Simulation summary

KNiPO4 (space group #148)
functional: r²SCAN+U
total magnetic moment per formula unit: 0.00 μB